We ran r2SCAN meta-GGA on Pt₆Rh₂Co in Fmmm and found that its principal EFG component Vzz at the Co site is -4.13 ×10²¹ V/m², its ηQ(Co) is 0.30, its modulus of the cobalt nuclear quadrupole coupling e²Qq/h is 42.0 MHz, its highest Co NQR frequency is 8.91 MHz, its principal EFG component Vzz at the Rh site is -1.95 ×10²¹ V/m² and its ηQ(Rh) is 0.35. When CdTl₂K₂F₆ in C2/m is calculated with r2SCAN meta-GGA, the principal EFG component Vzz at the K site is -1.74 ×10²¹ V/m², the ηQ(K) is 0.86, the modulus of the potassium nuclear quadrupole coupling e²Qq/h is 2.54 MHz, the highest K NQR frequency is 1.42 MHz, the principal EFG component Vzz at the Tl site is -6.81 ×10²¹ V/m² and the ηQ(Tl) is 0.75. We ran r2SCAN meta-GGA on ZnMgBa₃ in Cmcm and found that its principal EFG component Vzz at the Mg site is 0.11 ×10²¹ V/m², its ηQ(Mg) is 0.09, its modulus of the magnesium nuclear quadrupole coupling e²Qq/h is 0.512 MHz, its highest Mg NQR frequency is 0.153 MHz, its principal EFG component Vzz at the Zn site is 0.73 ×10²¹ V/m² and its ηQ(Zn) is 0.13. We ran r2SCAN meta-GGA on Mg3N2 in R-3c and found that its principal EFG component Vzz at the Mg site is 2.98 ×10²¹ V/m², its ηQ(Mg) is 0.46, its modulus of the magnesium nuclear quadrupole coupling e²Qq/h is 14.3 MHz, its highest Mg NQR frequency is 4.14 MHz, its principal EFG component Vzz at the N site is 0.45 ×10²¹ V/m² and its ηQ(N) is 0.00.